First-principles data

Compound; Space group; Case; Functional; Remark; Calculated energy band gap [eV]
orthorhombic Al3Mo12Si; Pmmm; -; DFT (r2SCAN); -; 0.0
triclinic Mo3ZnS4; P1; -; DFT (r2SCAN); -; 1.1
trigonal Al4N3Sb; P3m1; under 3 GPa pressure; DFT (r2SCAN); -; 0.0
CaNiC; P42/mmc; -; HSE12s; -; 0.0
monoclinic Bi2NdLi3S6; C2/m; -; hybrid DFT (HSE06); 4f levels left out; 2.7
tetragonal InZn3Ba; I4mm; -; hybrid DFT (HSE06); -; 0.0
tetragonal Ni5SiB; P4/mmm; -; DFT (r2SCAN); -; 0.0
CsI2Br; Pnma; -; r2SCAN+rVV10; -; 2.2
rhombohedral Tl2SrSb2; R-3m; -; hybrid DFT (HSE06); -; 0.0
orthorhombic Nd3IO7; C222_1; -; DD-r2SCANH; 4f levels left out; 3.0
CaNiH3; Pm-3m; -; DFT (r2SCAN); -; 0.0
monoclinic SnS2O6F2; P2_1/c; -; PBE0; -; 6.4